{"formula": "Lu2Ge2O7", "sg": "C2/m, #12", "xc": "GGA-PBEsol", "remark": "doubtful", "hole mass (harmonic mean over directions) [m_e]": 2.652}
{"formula": "Y2IrAgC", "sg": "P4/mmm, #123", "xc": "r²SCAN", "wavelength (dip in reflectance) [nm]": 590, "reflectance (dip in reflectance) [%]": 41}
{"formula": "Ra2Sc2O5", "sg": "Pbam", "xc": "r²SCAN", "electron density of states mass [m_e]": 1.2, "effective density of conduction states at 300 K [per cm³]": 3.4e+19, "distance to the next conduction band [eV]": 0.02, "hole mass [m_e]": 4.2, "hole density of states mass [m_e]": 6.0, "effective density of valence states at 300 K [per cm³]": 3.7e+20}
{"formula": "MgHg3Se4", "sg": "P-43m", "case": "(210) surface", "xc": "r2SCAN+rVV10", "surface energy [J/m²]": 0.37}
{"formula": "Ti3O5(SO3)", "sg": "P1, #1", "xc": "r2SCAN+U shifted to the HSE06 gap", "onset of direct absorption at 1 per μm [eV]": 3.70, "theoretical onset above band gap [eV]": 0.15, "onset of direct absorption at 10 per μm [eV]": 3.93, "direct absorption at 589 nm [per μm]": 0.00, "efficiency of an ideal solar cell 0.5 μm thick by direct absorption [%]": 0.5}
{"formula": "CuP4Se3Cl", "sg": "P21/c, #14", "xc": "r2SCAN+rVV10", "elastic constant (C11) [GPa]": 40.4, "elastic constant (C12) [GPa]": 5.7, "elastic constant (C13) [GPa]": 8.5, "elastic constant (C22) [GPa]": 30.6, "elastic constant (C23) [GPa]": 11.2, "elastic constant (C33) [GPa]": 27.2}
{"formula": "SmBS3", "sg": "Pna21", "case": "(010) surface, ending in S over S, from the bulk band edges", "xc": "HSE", "remark": "4f levels left out", "surface ionization energy [eV]": 6.86}
{"formula": "CaAlGeH", "sg": "P63mc, #186", "xc": "r²SCAN", "magnetic moment [μB per atom]": 0.00}
{"formula": "YCu4Zn8", "sg": "I4/mmm, #139", "xc": "r²SCAN", "nearest neighbours (Cu–Cu) [Å]": 2.45, "nearest neighbours (Cu–Zn) [Å]": 2.51, "nearest neighbours (Zn–Zn) [Å]": 2.62, "nearest neighbours (Y–Zn) [Å]": 3.03}
{"formula": "LiMg6", "sg": "R-3", "xc": "linear response in r2SCAN", "electron-phonon coupling λ": 0.31}
{"formula": "YCu2S3", "sg": "C2/m", "xc": "r²SCAN", "mean interband ε2 from 800 to 2500 nm": 5.7}
{"formula": "BaNi3Au2", "sg": "P6/mmm", "xc": "r²SCAN", "highest NQR line (Ni) [MHz]": 4.52}
{"formula": "GeRuS", "sg": "Pmn21, #31", "xc": "r²SCAN", "formation energy [eV per atom]": -0.48}
{"formula": "LuTeBr", "sg": "Pmmn, #59", "xc": "r2SCAN+rVV10", "energy above hull [meV/atom]": 22, "cohesive energy [eV/atom]": 4.61, "density [g/cm³]": 6.44, "formation energy with spin-orbit coupling [eV/atom]": -1.746}
{"formula": "Li2Nb4O11", "sg": "C2/m, #12", "xc": "r2SCAN+rVV10 shifted to the HSE06 gap", "refractive index at 589 nm (along b)": 2.01, "refractive index at 589 nm (at 17° from c)": 2.08, "refractive index at 589 nm (at 51° from a)": 2.13}
{"formula": "Sc4PdIn3", "sg": "P4/mmm, #123", "xc": "r²SCAN", "plasma frequency [eV]": 3.68, "rms Fermi velocity [×10⁵ m/s]": 4.15, "resistivity times mean free path [×10⁻¹⁶ Ω m²]": 16.7, "lowest plasma frequency [eV]": 2.89, "highest plasma frequency [eV]": 4.02, "resistivity times mean free path along best axis [×10⁻¹⁶ Ω m²]": 14.2}